Calculated properties

Calculations on Fm-3m Th(100) on Cmcm Ta3N5(001) with r2SCAN+rVV10 (remark: this method failed a lab check: work of separation) yield a work of separation of 3.37 J/m².

With r2SCAN+rVV10, we obtain for InSe(0001) (P-6m2) with a hexagonal Zr$_{5}$Si$_{3}$(0001) overlayer (remark: this method failed a lab check: work of separation) a work of separation of 2.02 J/m².

With r2SCAN+rVV10, we obtain for orthorhombic InGaN$_{2}$(110) [wurtzite (10-10)] with an orthorhombic BaSiO$_{3}$(001) overlayer a work of separation of 1.47 J/m², a shortest distance across of 1.98 Å and an interface dipole of -1.91 eV.

With r2SCAN+rVV10, we obtain for Im-3m Mo(110) on Fd-3m TiW(110) [bcc (110)], fit 4 a work of separation of 5.80 J/m², a shortest distance across of 2.66 Å and a contact potential of 0.00469 eV.